DFT results

Formula, Space group, Method, Mass density [g/cc], Decomposition energy (negative if stable) [meV/atom], E_coh [eV/atom]
ordered Ba0.9375Sr0.0625TiO3, R3m, r²SCAN+rVV10, 5.98, 1, 6.62
NaCaYF6, P-6, r²SCAN, 4.07, 7, 5.48